DFT results

With DD-RSH-CAM, we obtain for Mg_Y in yttrium scandate (YScO3) (space group P63cm) (4b site (1/3, 2/3, 0.04)) (remark: further charges may be stable) a (+1/-1) CTL above the VBM of 1.95 eV and a (+1/-1) CTL below the CBM of 4.50 eV.
With r²SCAN with HSE06 band edges, we obtain for Cu_Al in delafossite copper(I) aluminate (space group R-3m) (remark: further charges may be stable) a lattice relaxation energy for electron capture by the 0 charge state of 0.38 eV, a mean energy of the phonons coupled to electron capture by a center of charge 0 of 64 meV and a Huang–Rhys factor S (lower bound, electron capture, q = 0) of 5.9.
Calculations on holes in ZnMoO4 (space group P-1) with HSE06 with spin–orbit coupling (remark: The holes are so heavy that they may hop rather than move in bands, which the calculation assumes) yield a 900 K Seebeck coefficient when doped to 1e+18 carriers per cubic centimeter of 827 μV K⁻¹, a 900 K Seebeck coefficient when doped to 1e+19 carriers per cubic centimeter of 628 μV K⁻¹, a 900 K Seebeck coefficient when doped to 1e+20 carriers per cubic centimeter of 430 μV K⁻¹ and a 900 K Seebeck coefficient when doped to 1e+21 carriers per cubic centimeter of 233 μV K⁻¹.
With r²SCAN+rVV10 shifted to the HSE06 gap, we obtain for Ag4AuBr5 (space group R3m) a computed E_onset − E_g of 0.00 eV, an E_onset (direct absorption, α = 10/μm) of 3.41 eV, a direct absorption coefficient at 589 nm of 5.2 per μm and a theoretical maximum power conversion efficiency of a 0.5 μm thick solar cell from direct absorption of 33.2 %.
Calculations on interstitial O in RbZn(HSeO3)2Cl (space group P2/c) with r²SCAN with HSE06 band edges yield a N_unpaired (q = +2) of 2, a N_unpaired (q = +1) of 1, a N_unpaired (q = 0) of 0.00, a N_unpaired (q = -1) of 1 and a N_unpaired (q = -2) of 0.00.
With r2SCAN, we obtain for RbBS3 (space group P21/c) a vibrational Helmholtz free energy at 50 K of 54 meV atom⁻¹, a vibrational Helmholtz free energy at 100 K of 49 meV atom⁻¹, a vibrational Helmholtz free energy at 200 K of 32 meV atom⁻¹, a vibrational Helmholtz free energy at 298 K of 7 meV atom⁻¹, a vibrational Helmholtz free energy at 600 K of -110 meV atom⁻¹ and a vibrational Helmholtz free energy at 1000 K of -320 meV atom⁻¹.
Calculations on Sr3SnS4 (space group Pmm2) with r²SCAN+rVV10 yield an E(VB) − E(VB−1) of 2.14 eV.
Calculations on electrons in GeAs4Se8 (space group F-43m) with HSE06 with spin–orbit coupling yield a 300 K Seebeck coefficient when doped to 1e+18 carriers per cubic centimeter of -409 μV K⁻¹, a 300 K Seebeck coefficient when doped to 1e+19 carriers per cubic centimeter of -218 μV K⁻¹, a 300 K Seebeck coefficient when doped to 1e+20 carriers per cubic centimeter of -78 μV K⁻¹ and a 300 K Seebeck coefficient when doped to 1e+21 carriers per cubic centimeter of -19 μV K⁻¹.
With r2SCAN, we obtain for SrY3Ir8 (space group R3m) a reflectivity at 450 nm of 64 %, a reflectivity at 550 nm of 68 %, a reflectivity at 633 nm of 69 % and a reflectivity at 650 nm of 70 %.
With r2SCAN, we obtain for Ir_Hf in non-crystalline HfSiO (atomic ratio Hf:Si:O = 16.7:16.7:66.7) (site-averaged, E_F at VBM, μ from fcc Ir and hcp Hf) (remark: the same calculation in HSE06 failed its lab check; a learned potential made the glass) a defect formation energy (q = +1) of 8.97 eV, a defect formation energy (q = 0) of 9.98 eV, a defect formation energy (q = -1) of 11.80 eV, a defect formation energy (q = -2) of 14.96 eV and a defect formation energy (q = -3) of 18.58 eV.
Calculations on Li2BaCoO4 (space group I-42m) with r²SCAN+U yield an E_f of -1.94 eV/atom.
Calculations on Y5ZrSb6 (space group C2/m) with r²SCAN+rVV10 yield a bulk modulus K of 71 GPa.
With r2SCAN, we obtain for CrRh3 (space group P63/mmc) a bulk modulus K of 233 GPa.
Calculations on Mg2Ag5Al (space group P4/mmm) with r2SCAN yield a total magnetic moment per atom of 0.00 μ_B/atom.
With r2SCAN, we obtain for ullmannite-type PdSbS an EFG V_zz (Sb) of 23.6 ×10²¹ V/m², an EFG asymmetry parameter η at the Sb site of 0.00, a magnitude of C_Q(Sb) of 310 MHz, a highest nuclear quadrupole resonance frequency of antimony of 93.0 MHz, an EFG V_zz (S) of 5.15 ×10²¹ V/m² and an EFG asymmetry parameter η at the S site of 0.00.
With r2SCAN, we obtain for Nb2V3Pt (space group P63/mmc) a Fermi-level density of states g(E_F) in the presence of SOC of 0.96 per eV per atom and a binding energy per atom relative to free atoms (SOC included) of 5.65 eV/atom.